First-principles data

F1 Hg1 Rb1 (space group P4/nmm, #129) by DFT (r2SCAN) → formation energy -1.85 eV/atom
ordered Na₁.₅Rb₀.₅KBi (space group P3m1, #156) by hybrid DFT (HSE06) (remark: doubtful: it includes the strain energy of another functional's geometry) → formation energy -0.38 eV/atom
Nb1 U2 (space group P6₃/mmc, #194), no spin by DFT (r2SCAN) → formation energy -0.04 eV/atom
Pt1 W3 (space group Pm-3n, #223) by BEEF-vdW → formation energy 0.05 eV/atom
As36 Pd5 Ru7 (space group P-3, #147) by DFT (r2SCAN) → formation energy -0.32 eV/atom
Bi1 Hf1 Pd2 (space group P4/mmm, #123) by DFT (r2SCAN) → formation energy -0.56 eV/atom
Ag1 Pd2 V1 (space group P4/mmm, #123) by DFT (PBEsol) → formation energy -0.18 eV/atom
Al8Sb3P5 (space group C2) by DFT (PBEsol) → formation energy -0.26 eV/atom
ordered Cd₀.₂₅Zn₀.₇₅O (space group R-3m, #166) by r2SCAN+D4 (remark: doubtful: it includes the strain energy of another functional's geometry) → formation energy -1.50 eV/atom
Au2 Mg1 Sc1 (space group P4/mmm, #123) by DFT (LDA) → formation energy -0.76 eV/atom
Fe1 Pd5 (space group P-62m, #189) by DFT (r2SCAN) → formation energy -0.11 eV/atom
As3 C3 Hf2 Ta4 (space group C2/c, #15) by DFT (r2SCAN) → formation energy -0.85 eV/atom